Calculations on TaAg2Ga3 (space group P4mm) with optB88-vdW yield a unit cell volume (Z = 1) of 108.3 Å³.
Calculations on ZrTe2 (zirconium ditelluride) (space group R-3m) with HSE06+D3(BJ) yield a unit cell volume (hexagonal axes, Z = 3) of 261.6 Å³.